First-principles data

| Crystal | Symmetry | Method | Result |
|---|---|---|---|
| W3AlO8 | P-1 | HSE06 | sizes of the largest moments within atomic spheres (W) 0.54 μB |
| CoCl3F4 | P-1 | HSE06 | sizes of the largest moments within atomic spheres (Co) 3.11 μB; sizes of the largest moments within atomic spheres (F) 0.20 μB; sizes of the largest moments within atomic spheres (Cl) 0.16 μB |
| Mn4Sr3RaO12 | P-6m2 | HSE06 | sizes of the largest moments within atomic spheres (Mn) 2.59 μB |
| Co3(C2O4)(SeO3)2 | C2/m | HSE06 | sizes of the largest moments within atomic spheres (Co) 2.63 μB |